Simulation summary

formula & symmetry & case & functional & remark & result \\
\hline
melt-quenched amorphous B$_{45}$C$_{37}$H$_{18}$ (at.%, 2.397 g/cm3) & - & - & r²SCAN+rVV10 & a learned potential made the glass; the glass is under strong stress; this method failed its lab check; its conductivities tend to be low & 600 K thermal conductivity by the Allen-Feldman (AF) method 2.27 W/(m·K) \\
InGa$_{2}$AlO$_{6}$ & C2/c & at 300 K & r2SCAN & - & lattice thermal conductivity along the a axis 10 W/(m·K); lattice thermal conductivity along the b axis 12 W/(m·K); lattice thermal conductivity along the c axis 17 W/(m·K) \\